{"compound": "Bi6Cu3S10I", "space_group": "#62", "method": "r²SCAN+D4", "volume of the unit cell [Å³]": 1900, "number of atoms in the cell": 80}
{"compound": "inverse Heusler Fe2NiGa", "method": "r²SCAN+rVV10", "volume of the unit cell [Å³]": 185.2, "number of atoms in the cell": 16}
{"compound": "Cd2Hg2SSe3", "space_group": "#6", "method": "r²SCAN+rVV10", "volume of the unit cell (8 atoms) [Å³]": 224.2}
{"compound": "GeSi2S6", "space_group": "#43", "method": "r²SCAN+rVV10", "volume of the unit cell (Z = 8) [Å³]": 1731}
{"compound": "ZrMnNi6", "space_group": "#123", "method": "r²SCAN+rVV10", "volume of the unit cell (8 atoms) [Å³]": 95.23}
{"compound": "Li8PbO6", "space_group": "#148", "method": "WC", "volume of the unit cell (hexagonal axes, 45 atoms) [Å³]": 424.5}
{"compound": "monoclinic B2S3", "space_group": "P21/c", "method": "PBE0", "volume of the unit cell (40 atoms) [Å³]": 998.4}
{"compound": "BaLaFeMoO6", "space_group": "P-42c", "method": "r²SCAN+U", "volume of the unit cell [Å³]": 258.6, "number of atoms in the cell": 20}
{"compound": "Mg3Pt2", "space_group": "#164", "method": "DFT-r2SCAN", "volume of the unit cell [Å³]": 91.75, "number of formula units Z": 1, "volume per atom [Å³]": 18.35}
{"compound": "ordered NbW0.5Mo0.5", "space_group": "#123", "method": "DFT-PBEsol", "volume of the unit cell [Å³]": 65.56, "number of atoms in the cell": 4}
{"compound": "Gd2Si2O7", "space_group": "#14", "method": "DFT-r2SCAN", "volume of the unit cell (22 atoms) [Å³]": 292.8}
{"compound": "Pb2SnSTeSe", "space_group": "#63", "method": "PET-OMat-S (machine-learned potential)", "volume of the unit cell [Å³]": 733.9, "number of formula units Z": 4}
{"compound": "La2NiCrO6", "space_group": "#2", "method": "DFT-r2SCAN", "volume of the unit cell (10 atoms) [Å³]": 116.5}
{"compound": "MgCu3", "space_group": "#139", "method": "DFT-r2SCAN", "volume of the unit cell [Å³]": 103.4, "number of formula units Z": 2, "volume per atom [Å³]": 12.92}
{"compound": "LiNO3", "space_group": "#155", "method": "r²SCAN0", "volume of the unit cell (hexagonal axes) [Å³]": 147.0, "number of formula units Z": 3}
{"compound": "Au5Sn4", "space_group": "#87", "method": "r²SCAN+rVV10", "volume of the unit cell (Z = 2) [Å³]": 424.1}